Simulation summary

Crystal & Symmetry & Method & Remark & Net magnetic moment per formula unit [μB] \\
\hline
CoH2O6Pu & P-1 & r²SCAN+U & - & 5.0 \\
Ba2Cl2Cu3O4 & I4/mmm & rev-vdW-DF2 & - & 0.80 \\
Ba2Sr4Hf3O10S2 & Cmce & DFT (r2SCAN) & - & 0.00 \\
FePt4Zn & P4/mmm & AM05 & another spin order may be lower & 3.60 \\
TiVZn4 & F-43m & DFT (LDA) & not the ground state & 1.42 \\
HfIKO6 & P4/nmm & DFT (r2SCAN) & - & 0.00 \\
ZrNbN3 & R-3 & DFT (r2SCAN) & - & 0.00 \\
Ge3Mn5N14Zn6 & P3 & DFT (r2SCAN) & - & 0.00 \\
NiPdPt & Imm2 & DFT (PBE) & - & 1.52 \\
BaMn4O7 & P63/m & DFT (r2SCAN) & not the ground state & 16.00 \\
AlSbSrTe & P3m1 & DFT (r2SCAN) & - & 0.00 \\
Bi3Ca2MgRb3 & Cmme & r²SCAN+rVV10 & - & 0.00 \\